| compound | space group | system | method | remark | calculated band gap [eV] | lab value |
|---|---|---|---|---|---|---|
| Tl6SI4 | P4/mnc | on the r2SCAN+rVV10 structure | B3LYP | it relaxed far from the starting structure | 2.51 | band gap = 2.1 eV |
| monoclinic C12H20F2GeN2O2 | C2/c, #15 | - | HSE06 | - | 6.22 | - |
| Ba3MgNb2O9 | P-3m1 | - | GW (G₀W₀@r2SCAN) | - | 4.70 | - |
| triclinic C10H6CrO5 | P-1, #2 | - | HSE06 | - | 3.37 | - |
| tetragonal Ac1 Ga1 O4 Sr1 | I4mm, #107 | on the lattice of SrAcAlO4 | r2SCAN | - | 3.86 | - |
| monoclinic B2 Ce4 N5 | C2/m, #12 | - | HSE06 | - | 0.00 | - |
| monoclinic O8 Sc4 Ti1 | C2/m, #12 | -1.5% biaxial strain in the (010) plane | PBEsol | - | 2.82 | - |
| orthorhombic Ba1 Bi1 Nb1 O6 Sr1 | P222, #16 | - | HSE06 | - | 3.39 | - |
| rhombohedral B6 Ni12 Y1 | R-3m, #166 | - | r2SCAN | - | 0.00 | - |
| trigonal Cd4 Hg2 S3 Se3 | P3m1, #156 | at 3 GPa | r2SCAN | - | 0.49 | - |
| orthorhombic Cu3 Pd3 V2 | Fmmm, #69 | - | r2SCAN+rVV10 | - | 0.00 | - |
| trigonal Cd1 Mg1 S1 Se1 | P3m1, #156 | - | DD-r2SCANH with spin-orbit coupling | - | 3.06 | - |